With r²SCAN+rVV10, we obtain for defect chalcopyrite CdIn2Te4 (I-4, no. 82) a mean Bader atomic volume of cadmium of 24.4 Å³, a mean Bader atomic volume of indium of 24.6 Å³ and a mean Bader atomic volume of tellurium of 43.3 Å³.
With r2SCAN, we obtain for trigonal SrMgZnF6 (P-31c, no. 163) a mean Bader atomic volume of strontium of 17.6 Å³, a mean Bader atomic volume of magnesium of 4.4 Å³, a mean Bader atomic volume of zinc of 8.5 Å³ and a mean Bader atomic volume of fluorine of 15.7 Å³.